r2SCAN predicts that YNi$_4$P$_2$ [P4$_2$/mnm, no. 136] has an elastic constant C$_{11}$ of 264 GPa, an elastic constant C$_{12}$ of 130 GPa, an elastic constant C$_{13}$ of 141 GPa, an elastic constant C$_{33}$ of 291 GPa, an elastic constant C$_{44}$ of 101 GPa and an elastic constant C$_{66}$ of 93.3 GPa. r2SCAN+rVV10 predicts that K$_2$PdAs$_2$ [Cmcm, no. 63] has a G of 13.7 GPa, a Young's modulus E of 35.0 GPa, a Poisson's ratio ν of 0.27, a density ρ of 4.05 g/cc, a K of 25.4 GPa and an A$_U$ of 0.97. r2SCAN gives ScHf$_2$TiN$_4$ [P2/m, no. 10] a K of 235 GPa. r2SCAN+rVV10 with HSE06 band edges predicts that a tellurium self-interstitial (Te$_{i}$) in cadmium telluride [P6$_4$22, no. 181] has a zero-phonon line (ZPL) for electron capture at q = +2 of 0.64 eV, a Franck–Condon shift for electron capture at charge +2 of 0.88 eV, an average vibrational quantum for electron capture by a centre of charge +2 of 13 meV, a Huang–Rhys factor S (lower bound, electron capture, q = +2) of 66.9 and a classical electron capture barrier for charge state +2 of 0.02 eV.